{"compound": "Ni2TmP2", "space_group": "I4/mmm, #139", "system": "V_P[0], under phosphorus-rich conditions", "method": "DFT (r2SCAN)", "unrelaxed formation energy [eV]": 2.75, "change of net moment without 4f moments [μB]": 0.0}
{"compound": "BiY2O2", "space_group": "I4/mmm, #139", "system": "V_Bi[0], under bismuth-rich conditions", "method": "DFT (r2SCAN)", "unrelaxed formation energy [eV]": 1.60}
{"compound": "Pr3UO6Cl3", "space_group": "P63/m", "system": "neutral U vacancy, U-rich", "method": "DFT (r2SCAN)", "unrelaxed formation energy [eV]": 20.87, "change of net moment without 4f moments [μB]": 0.0}